DFT results

[r2SCAN+rVV10] PdTeSe in P3m1: layer strain when freed = -2.3 %, layer spacing in the crystal = 4.98 Å, shortest contact between layers = 3.23 Å